First-principles data

With HSE06, we obtain for LiAgPb2I6 in R3 a conventional cell volume (hexagonal axes, Z = 3) of 1152 Å³. With HSE06, we obtain for PbMn2Cl6 in P-31m a conventional cell volume of 235.2 Å³ and a number of formula units Z of 1. With PBEsol, we obtain for MgMoRh2 in Cmmm a unit cell volume of 116.3 Å³ and a number of formula units Z of 2. With PBEsol, we obtain for CaAl2Si2-type BaCd2As2 a unit cell volume of 134.0 Å³ and a number of formula units Z of 1.